First-principles data

When Sr$_2$PtN$_2$ [I4/mmm] is calculated with r2SCAN, the T$_{CW}$ is -409 K. When HfPdAgAl [P4$_2$/mmc] is calculated with MACE-MPA-0 (machine-learned potential), the energy relative to the F$\bar{4}$3m ordering is 11.37 meV/atom.